First-principles data

## orthorhombic Pt3In2Si (platinum indium silicide) (Cmcm)
r²SCAN results
nearest-neighbour Pt–Si distance: 2.44 angstrom
nearest-neighbour Pt–In distance: 2.78 angstrom

## cubic MgPtTe (magnesium platinum telluride) (F-43m)
r²SCAN results
nearest-neighbour Mg–Pt distance: 2.75 angstrom
nearest-neighbour Pt–Te distance: 2.75 angstrom

## tetragonal Ni12Al3Ge (nickel aluminum germanide) (P4/mmm)
r²SCAN results
nearest-neighbour Ni–Al distance: 2.49 angstrom
nearest-neighbour Ni–Ge distance: 2.49 angstrom
nearest-neighbour spacing d(Ni–Ni): 2.49 angstrom

## orthorhombic intermetallic Ag7Au2In2Sn (Imm2)
r²SCAN results
nearest-neighbour Au–In distance: 2.79 angstrom
nearest-neighbour Ag–Au distance: 2.83 angstrom
nearest-neighbour Ag–In distance: 2.84 angstrom
nearest-neighbour spacing d(Ag–Ag): 2.86 angstrom
nearest-neighbour Ag–Sn distance: 2.92 angstrom

## orthorhombic ReFeP (rhenium iron phosphide) (Pnma)
r²SCAN results
nearest-neighbour Fe–P distance: 2.15 angstrom
nearest-neighbour Re–P distance: 2.29 angstrom

## tetragonal intermetallic NiRhCu2 (P4mm)
r²SCAN results
nearest-neighbour Ni–Cu distance: 2.49 angstrom
nearest-neighbour spacing d(Cu–Cu): 2.50 angstrom
nearest-neighbour Ni–Rh distance: 2.53 angstrom

## LaSbO2Se (Cmcm)
r²SCAN results
nearest-neighbour Sb–O distance: 2.12 angstrom
nearest-neighbour La–O distance: 2.54 angstrom
nearest-neighbour La–Se distance: 3.10 angstrom

## Ba5(PO4)3Cl (P63/m)
r²SCAN results
nearest-neighbour P–O distance: 1.55 angstrom
nearest-neighbour Ba–O distance: 2.60 angstrom
nearest-neighbour Ba–Cl distance: 3.24 angstrom

## monoclinic CsSrPS4 (P2_1/m)
r2SCAN+rVV10 results
nearest-neighbour P–S distance: 2.03 angstrom
nearest-neighbour Sr–S distance: 2.98 angstrom
nearest-neighbour Cs–S distance: 3.51 angstrom

## Sc4Rh3Ir (I4/mmm)
r²SCAN results
nearest-neighbour Sc–Ir distance: 2.78 angstrom
nearest-neighbour Sc–Rh distance: 2.78 angstrom

## monoclinic Sc3S4 (scandium sulfide) (C2/m)
r²SCAN results
nearest-neighbour Sc–S distance: 2.54 angstrom

## hexagonal intermetallic YNi3Pt2 (P6/mmm)
r²SCAN results
nearest-neighbour spacing d(Ni–Ni): 2.52 angstrom
nearest-neighbour Ni–Pt distance: 2.55 angstrom
nearest-neighbour Y–Pt distance: 2.91 angstrom

## La8Rh2Ir3 (C2/m)
r²SCAN results
nearest-neighbour La–Ir distance: 2.80 angstrom
nearest-neighbour La–Rh distance: 2.88 angstrom

## tetragonal K6Co2O5 (potassium cobalt oxide) (P4_2/mnm)
r2SCAN+U results
nearest-neighbour Co–O distance: 1.82 angstrom
nearest-neighbour K–O distance: 2.58 angstrom

## rhombohedral BaHfP2 (barium hafnium phosphide) (R-3m)
r²SCAN results
nearest-neighbour Hf–P distance: 2.69 angstrom
nearest-neighbour Ba–P distance: 3.18 angstrom

## monoclinic Cu2NiAlS4 (copper nickel aluminum sulfide) (C2)
r²SCAN results
nearest-neighbour Ni–S distance: 2.23 angstrom
nearest-neighbour Al–S distance: 2.26 angstrom
nearest-neighbour Cu–S distance: 2.27 angstrom

## orthorhombic YScS2Br2 (Pmm2)
r2SCAN+rVV10 results
nearest-neighbour Sc–S distance: 2.59 angstrom
nearest-neighbour Y–S distance: 2.66 angstrom
nearest-neighbour Sc–Br distance: 2.67 angstrom
nearest-neighbour Y–Br distance: 2.79 angstrom

## orthorhombic intermetallic Mg14FeSn (Amm2)
r²SCAN results
nearest-neighbour Mg–Fe distance: 2.98 angstrom
nearest-neighbour Mg–Sn distance: 3.04 angstrom
nearest-neighbour spacing d(Mg–Mg): 3.06 angstrom

## β-MgMoO4
r²SCAN results
nearest-neighbour Mo–O distance: 1.74 angstrom
nearest-neighbour Mg–O distance: 2.03 angstrom

## orthorhombic SrMg14NiO16 (strontium magnesium nickel oxide) (Pmmm)
r2SCAN+U results
nearest-neighbour Mg–O distance: 1.95 angstrom
nearest-neighbour Ni–O distance: 1.96 angstrom
nearest-neighbour Sr–O distance: 2.17 angstrom

## orthorhombic LaZrSe3 (lanthanum zirconium selenide) (Cmcm)
r2SCAN+rVV10 results
nearest-neighbour Zr–Se distance: 2.64 angstrom
nearest-neighbour La–Se distance: 3.03 angstrom

## monoclinic intermetallic Sr4Pt2Ga3 (C2/m)
r²SCAN results
nearest-neighbour Pt–Ga distance: 2.57 angstrom
nearest-neighbour Sr–Pt distance: 3.10 angstrom

## tetragonal intermetallic La2PdIn (P4/mmm)
r²SCAN results
nearest-neighbour La–Pd distance: 3.17 angstrom
nearest-neighbour La–In distance: 3.46 angstrom

## orthorhombic CaMnZr2N4 (calcium manganese zirconium nitride) (Cmcm)
r²SCAN results
nearest-neighbour Mn–N distance: 1.95 angstrom
nearest-neighbour Zr–N distance: 2.12 angstrom
nearest-neighbour Ca–N distance: 2.45 angstrom